Computed values

r2SCAN run on Co1 Ga2 La1 (Cmmm) finished: net moment = 0.00 μB/formula unit
LDA run on O6 Ru1 Sr2 Ti1 (P4/mmm) (remark: doubtful) finished: net moment = 0.00 μB/formula unit
r2SCAN+U run on O6 Pu1 Ra2 Sc1 (Fm-3m) finished: net moment = 0.00 μB/formula unit
PBEsol run on In2 Li1 Y1 (Cmcm) finished: net moment = 0.00 μB/formula unit
TM run on Au1 Fe1 Pd3 (Cmcm) (remark: another spin order may be lower) finished: net moment = 4.08 μB/formula unit
r2SCAN+rVV10 run on O2 Pb1 Sr1 (Cc) finished: net moment = 0.00 μB/formula unit
r2SCAN+U run on Ni1 O5 Sc2 (P2₁/m) finished: net moment = 0.00 μB/formula unit
r2SCAN run on Fe1 H3 La1 (Pm-3m) finished: net moment = 0.00 μB/formula unit
optB88-vdW run on Ca1 Mn1 O8 Te2 (C2/m) (remark: another spin order may be lower) finished: net moment = 3.0 μB/formula unit
r2SCAN run on Al1 Ba1 In1 Si1 (Cmcm) finished: net moment = 0.00 μB/formula unit
PBE run on Cd8 Pd1 V3 (P4/mmm) (remark: not the ground state) finished: net moment = 8.64 μB/formula unit
PBE run on Cu1 Ni2 O4 (Fd-3m) finished: net moment = 0.92 μB/formula unit